Calculated properties

compound; space group; functional; result
Sc4Ag3Al; P4/mmm; r2SCAN; "electric field gradient V_zz at Al -0.70 ×10²¹ V/m²; (V_xx − V_yy)/V_zz at the Al site 0.00; abs(C_Q) for Al 2.47 MHz; highest Al NQR frequency 0.742 MHz"
La6Ir3Cu; P2_1/m; r2SCAN; "electric field gradient V_zz at Cu -2.30 ×10²¹ V/m²; (V_xx − V_yy)/V_zz at the Cu site 0.51; abs(C_Q) for Cu 12.2 MHz; highest Cu NQR frequency 6.38 MHz"
GdCo2Si2; I4/mmm; r2SCAN; "electric field gradient V_zz at Gd -4.79 ×10²¹ V/m²; (V_xx − V_yy)/V_zz at the Gd site 0.00; abs(C_Q) for Gd 147 MHz; highest Gd NQR frequency 73.5 MHz; electric field gradient V_zz at Co -3.90 ×10²¹ V/m²; (V_xx − V_yy)/V_zz at the Co site 0.00"
La4SnAs2Te; P2/m; r²SCAN+rVV10; "electric field gradient V_zz at Sn 8.79 ×10²¹ V/m²; (V_xx − V_yy)/V_zz at the Sn site 0.42; electric field gradient V_zz at Te -3.46 ×10²¹ V/m²; (V_xx − V_yy)/V_zz at the Te site 0.68"
SrCaZnSi3; Fmmm; r2SCAN; "electric field gradient V_zz at Sr 0.92 ×10²¹ V/m²; (V_xx − V_yy)/V_zz at the Sr site 0.81; abs(C_Q) for Sr 6.80 MHz; highest Sr NQR frequency 1.07 MHz; electric field gradient V_zz at Ca -0.71 ×10²¹ V/m²; (V_xx − V_yy)/V_zz at the Ca site 0.15"
CrAsS; Pca2_1; r2SCAN; "electric field gradient V_zz at Cr -0.124 ×10²¹ V/m²; (V_xx − V_yy)/V_zz at the Cr site 0.92; abs(C_Q) for Cr 0.450 MHz; highest Cr NQR frequency 0.255 MHz; electric field gradient V_zz at As 36.9 ×10²¹ V/m²; (V_xx − V_yy)/V_zz at the As site 0.05"
CsBaNpO4; I4mm; r²SCAN+U; "electric field gradient V_zz at Cs -2.98 ×10²¹ V/m²; (V_xx − V_yy)/V_zz at the Cs site 0.09; abs(C_Q) for Cs 0.247 MHz; highest Cs NQR frequency 0.053 MHz; electric field gradient V_zz at Ba -2.57 ×10²¹ V/m²; (V_xx − V_yy)/V_zz at the Ba site 0.01"
CuPt3O8; R-3m; r²SCAN+U+rVV10; "electric field gradient V_zz at Cu -1.54 ×10²¹ V/m²; (V_xx − V_yy)/V_zz at the Cu site 0.00; abs(C_Q) for Cu 8.17 MHz; highest Cu NQR frequency 4.09 MHz"
VRuRh2; P4/mmm; r2SCAN; "electric field gradient V_zz at V 0.55 ×10²¹ V/m²; (V_xx − V_yy)/V_zz at the V site 0.00; abs(C_Q) for V 0.687 MHz; highest V NQR frequency 0.147 MHz; electric field gradient V_zz at Ru -1.85 ×10²¹ V/m²; (V_xx − V_yy)/V_zz at the Ru site 0.00"
Rb2SrThSe4; P2/m; r²SCAN+rVV10; "electric field gradient V_zz at Sr 2.92 ×10²¹ V/m²; (V_xx − V_yy)/V_zz at the Sr site 0.32; abs(C_Q) for Sr 21.6 MHz; highest Sr NQR frequency 3.56 MHz; electric field gradient V_zz at Th 17.2 ×10²¹ V/m²; (V_xx − V_yy)/V_zz at the Th site 0.94"
Zr3Rh3Zn2; P6_3/mcm; r2SCAN; "electric field gradient V_zz at Zr 5.01 ×10²¹ V/m²; (V_xx − V_yy)/V_zz at the Zr site 0.26; abs(C_Q) for Zr 21.3 MHz; highest Zr NQR frequency 6.31 MHz; electric field gradient V_zz at Rh 4.22 ×10²¹ V/m²; (V_xx − V_yy)/V_zz at the Rh site 0.31"
LaPdAlSi2; I-4m2; r2SCAN; "electric field gradient V_zz at Si 2.67 ×10²¹ V/m²; (V_xx − V_yy)/V_zz at the Si site 0.35"
Ba4Cu3O6Se; Im-3m; r2SCAN; electric field gradient V_zz at Se 0.00 ×10²¹ V/m²
C10H20CuN2O4; P1; r²SCAN+rVV10; "electric field gradient V_zz at Cu -6.68 ×10²¹ V/m²; (V_xx − V_yy)/V_zz at the Cu site 0.67; abs(C_Q) for Cu 35.5 MHz; highest Cu NQR frequency 19.1 MHz"
SrZrTe4; Cmcm; r²SCAN+rVV10; "electric field gradient V_zz at Sr 3.74 ×10²¹ V/m²; (V_xx − V_yy)/V_zz at the Sr site 0.19; abs(C_Q) for Sr 27.6 MHz; highest Sr NQR frequency 4.58 MHz; electric field gradient V_zz at Zr -4.05 ×10²¹ V/m²; (V_xx − V_yy)/V_zz at the Zr site 0.12"
VW6Cr; Cmmm; r2SCAN; "electric field gradient V_zz at V 0.72 ×10²¹ V/m²; (V_xx − V_yy)/V_zz at the V site 0.31; abs(C_Q) for V 0.910 MHz; highest V NQR frequency 0.193 MHz; electric field gradient V_zz at Cr -0.47 ×10²¹ V/m²; (V_xx − V_yy)/V_zz at the Cr site 0.49"
Cs2RbSrBr5; Immm; r²SCAN+rVV10; "electric field gradient V_zz at Cs -5.69 ×10²¹ V/m²; (V_xx − V_yy)/V_zz at the Cs site 0.02; abs(C_Q) for Cs 0.472 MHz; highest Cs NQR frequency 0.101 MHz; electric field gradient V_zz at Rb -1.41 ×10²¹ V/m²; (V_xx − V_yy)/V_zz at the Rb site 0.90"
Ba5Pt5Zn2; C2/m; r2SCAN; "electric field gradient V_zz at Zn 9.78 ×10²¹ V/m²; (V_xx − V_yy)/V_zz at the Zn site 0.24; abs(C_Q) for Zn 28.8 MHz; highest Zn NQR frequency 8.56 MHz"
Y2HfS5; Cmcm; r²SCAN+rVV10; "electric field gradient V_zz at Y 2.21 ×10²¹ V/m²; (V_xx − V_yy)/V_zz at the Y site 0.24; electric field gradient V_zz at Hf 20.4 ×10²¹ V/m²; (V_xx − V_yy)/V_zz at the Hf site 0.28; abs(C_Q) for Hf 1665 MHz; highest Hf NQR frequency 354 MHz"
CaRuIrGe2; I-4m2; r2SCAN; "electric field gradient V_zz at Ca -2.99 ×10²¹ V/m²; (V_xx − V_yy)/V_zz at the Ca site 0.00; abs(C_Q) for Ca 2.95 MHz; highest Ca NQR frequency 0.633 MHz; (V_xx − V_yy)/V_zz at the Ru site 0.00"
KTl2InF6; P2_1/c; r2SCAN; "electric field gradient V_zz at In -1.95 ×10²¹ V/m²; (V_xx − V_yy)/V_zz at the In site 0.63; abs(C_Q) for In 36.4 MHz; highest In NQR frequency 5.86 MHz"
Pd5Au6In; Cmmm; r2SCAN; "electric field gradient V_zz at In 4.53 ×10²¹ V/m²; (V_xx − V_yy)/V_zz at the In site 0.26; abs(C_Q) for In 84.6 MHz; highest In NQR frequency 14.0 MHz"
CuHgMn2O6; C2/m; r²SCAN+U; "electric field gradient V_zz at Cu -8.21 ×10²¹ V/m²; (V_xx − V_yy)/V_zz at the Cu site 0.22; abs(C_Q) for Cu 43.7 MHz; highest Cu NQR frequency 22.0 MHz; electric field gradient V_zz at Mn -3.14 ×10²¹ V/m²"
Ta2IrS6; C2/m; r²SCAN+rVV10; "electric field gradient V_zz at Ta -18.9 ×10²¹ V/m²; (V_xx − V_yy)/V_zz at the Ta site 0.56; abs(C_Q) for Ta 1451 MHz; highest Ta NQR frequency 301 MHz"